[r2SCAN meta-GGA] Cu2BeBr4 (space group I-42m): cell volume V (14 atoms) = 333.2 Å³, volume per atom = 23.80 Å³
[r2SCAN+rVV10] RbCuAsSe3 (space group P21/m): cell volume V (12 atoms) = 310.8 Å³
[DFT (PBEsol)] HfMoAs4 (space group Cm): cell volume V (12 atoms) = 214.4 Å³
[MS2] MgZn2O3 (space group I4/mmm): cell volume V = 115.2 Å³, number of formula units Z = 2
[PBE+D3(BJ)] AlGa7P8 (space group P-6m2): cell volume V = 376.4 Å³, number of formula units Z = 1
[rev-vdW-DF2] Sn4Pb4C5Ge3 (space group P3m1): cell volume V (Z = 1) = 349.4 Å³, volume per atom = 21.84 Å³
[HSE06 hybrid DFT] HfSiO4 (space group I41/amd): cell volume V = 259.0 Å³, number of atoms in the cell = 24
[r2SCAN meta-GGA] Cs2ZrSe3 (space group Cmcm): cell volume V = 912.2 Å³, number of formula units Z = 4, volume per atom = 38.01 Å³
[r2SCAN meta-GGA] Be5Hf (space group P6/mmm): cell volume V (Z = 1) = 60.70 Å³
[rSCAN] Pd3Au2CuSn6 (space group P-3m1): cell volume V = 247.3 Å³, number of atoms in the cell = 12
[r2SCAN+rVV10] BaEu7Er8Te16 (space group R-3m): cell volume V (hexagonal axes, 96 atoms) = 2974 Å³
[PET-OMat-S (machine-learned potential)] Ba2BiTaO6 (space group R-3): cell volume V (hexagonal axes) = 487.0 Å³, number of formula units Z = 3, volume per atom = 16.23 Å³